compound & space group & case & theory & remark & result \\
\hline
monoclinic hafnium(IV) oxide & No. 14 & C-Si pair (CO–SiHf) & HSE & C_O–Si_Hf(+6) has rearranged away from the named sites; C_O–Si_Hf(+6) may not be converged & defect magnetic moment μ in the q = +6 state 0 μ_B \\
wurtzite GaN & P63mc & Ga vacancy & HSE & another spin is within 0.1 eV & defect magnetic moment μ in the q = +1 state 0 μ_B; defect magnetic moment μ in the q = 0 state 3 μ_B \\